DFT-PBEsol run on ordered PbTe0.5S0.5 in R-3m, No. 166 finished: cell volume (hexagonal axes, 12 atoms) = 349.9 Å³